With r2SCAN, we obtain for AsS₃Y₄ (I4/mmm, #139) an Y 4d projected DOS at the Fermi level (states/eV per Y atom) of 0.68, an As 4s projected DOS at the Fermi level (states/eV per As atom) of 0.006, an As 4p projected DOS at the Fermi level (states/eV per As atom) of 0.10 and a S 3p projected DOS at the Fermi level (states/eV per S atom) of 0.069.
With r2SCAN, we obtain for Ca2GaN (Cmcm) a Ca 3d projected DOS at the Fermi level (states/eV per Ca atom) of 0.15, a Ga 4s projected DOS at the Fermi level (states/eV per Ga atom) of 0.030, a Ga 4p projected DOS at the Fermi level (states/eV per Ga atom) of 0.66 and a N 2p projected DOS at the Fermi level (states/eV per N atom) of 0.16.
With r2SCAN, we obtain for BaCoP₂Ru (I-4m2, #119) a Ba 5d projected DOS at the Fermi level (states/eV per Ba atom) of 0.33, a Co 3d projected DOS at the Fermi level (states/eV per Co atom) of 0.38, a Ru 4d projected DOS at the Fermi level (states/eV per Ru atom) of 0.31 and a P 3p projected DOS at the Fermi level (states/eV per P atom) of 0.19.
With r2SCAN, we obtain for AsCdIrO₆ (P-31c, #163) a Cd 4d projected DOS at the Fermi level (states/eV per Cd atom) of 0.005, an Ir 5d projected DOS at the Fermi level (states/eV per Ir atom) of 0.82, an As 4s projected DOS at the Fermi level (states/eV per As atom) of 0.015, an As 4p projected DOS at the Fermi level (states/eV per As atom) of 0.013 and an O 2p projected DOS at the Fermi level (states/eV per O atom) of 0.11.
With r2SCAN, we obtain for Y3HfRu4 (R-3m) an Y 4d projected DOS at the Fermi level (states/eV per Y atom) of 0.37, a Hf 5d projected DOS at the Fermi level (states/eV per Hf atom) of 0.40 and a Ru 4d projected DOS at the Fermi level (states/eV per Ru atom) of 0.46.
Calculations on Ba2AlSnS5 (Cmc21) with r²SCAN+rVV10 yield a Ba 5d projected DOS at the Fermi level (states/eV per Ba atom) of 0.046, an Al 3p projected DOS at the Fermi level (states/eV per Al atom) of 0.013, a Sn 5s projected DOS at the Fermi level (states/eV per Sn atom) of 0.39, a Sn 5p projected DOS at the Fermi level (states/eV per Sn atom) of 0.052 and a S 3p projected DOS at the Fermi level (states/eV per S atom) of 0.13.
Calculations on Ga₂MnPd₉ (P4/mmm, #123) with r2SCAN yield a Mn 3d projected DOS at the Fermi level (states/eV per Mn atom) of 0.21, a Pd 4d projected DOS at the Fermi level (states/eV per Pd atom) of 0.79, a Ga 4s projected DOS at the Fermi level (states/eV per Ga atom) of 0.16 and a Ga 4p projected DOS at the Fermi level (states/eV per Ga atom) of 0.14.
Calculations on Ir₂Mg₂Zr (Cmmm, #65) with r2SCAN yield a Zr 4d projected DOS at the Fermi level (states/eV per Zr atom) of 0.36 and an Ir 5d projected DOS at the Fermi level (states/eV per Ir atom) of 0.26.
With r2SCAN, we obtain for CuIn₂Sc (I4/mmm, #139) a Sc 3d projected DOS at the Fermi level (states/eV per Sc atom) of 0.50, a Cu 3d projected DOS at the Fermi level (states/eV per Cu atom) of 0.058, an In 5s projected DOS at the Fermi level (states/eV per In atom) of 0.046 and an In 5p projected DOS at the Fermi level (states/eV per In atom) of 0.20.
Calculations on C₂CoY (Cc, #9) with r2SCAN yield an Y 4d projected DOS at the Fermi level (states/eV per Y atom) of 0.17, a Co 3d projected DOS at the Fermi level (states/eV per Co atom) of 0.40 and a C 2p projected DOS at the Fermi level (states/eV per C atom) of 0.074.
With r²SCAN+rVV10, we obtain for AsMn₂Te₂ (R-3m, #166) a Mn 3d projected DOS at the Fermi level (states/eV per Mn atom) of 0.16, an As 4s projected DOS at the Fermi level (states/eV per As atom) of 0.016, an As 4p projected DOS at the Fermi level (states/eV per As atom) of 0.30, a Te 5s projected DOS at the Fermi level (states/eV per Te atom) of 0.006 and a Te 5p projected DOS at the Fermi level (states/eV per Te atom) of 0.58.
With r2SCAN, we obtain for SrPdSn3 (I4mm) a Sr 4d projected DOS at the Fermi level (states/eV per Sr atom) of 0.21, a Pd 4d projected DOS at the Fermi level (states/eV per Pd atom) of 0.19, a Sn 5s projected DOS at the Fermi level (states/eV per Sn atom) of 0.060 and a Sn 5p projected DOS at the Fermi level (states/eV per Sn atom) of 0.37.
Calculations on ScZr2Rh9 (P4/mmm) with r2SCAN yield a Sc 3d projected DOS at the Fermi level (states/eV per Sc atom) of 0.55, a Zr 4d projected DOS at the Fermi level (states/eV per Zr atom) of 0.61 and a Rh 4d projected DOS at the Fermi level (states/eV per Rh atom) of 0.78.
Calculations on TbNiZn (P-62m) with r2SCAN yield a Tb 5d projected DOS at the Fermi level (states/eV per Tb atom) of 0.93, a Ni 3d projected DOS at the Fermi level (states/eV per Ni atom) of 0.45 and a Zn 3d projected DOS at the Fermi level (states/eV per Zn atom) of 0.010.
Calculations on HPtTh (P2₁/m, #11) with r2SCAN yield a Th 6d projected DOS at the Fermi level (states/eV per Th atom) of 0.58, a Th 5f projected DOS at the Fermi level (states/eV per Th atom) of 0.23, a Pt 5d projected DOS at the Fermi level (states/eV per Pt atom) of 0.12 and a H 1s projected DOS at the Fermi level (states/eV per H atom) of 0.033.
Calculations on Ca₂Sc₃Sn₄ (P2₁/c, #14) with r2SCAN yield a Ca 3d projected DOS at the Fermi level (states/eV per Ca atom) of 0.14, a Sc 3d projected DOS at the Fermi level (states/eV per Sc atom) of 0.49, a Sn 5s projected DOS at the Fermi level (states/eV per Sn atom) of 0.008 and a Sn 5p projected DOS at the Fermi level (states/eV per Sn atom) of 0.13.